crystal, symmetry, functional, remark, result
monoclinic SrSnGeO5, "C2/c, no. 15", DFT-r2SCAN, -, magnetic moment 0.00 μB per formula unit
Li2Sc2Ti3RuO12, P1, DFT-HSE06, another spin order may be lower, net magnetic moment per formula unit 2.0 μB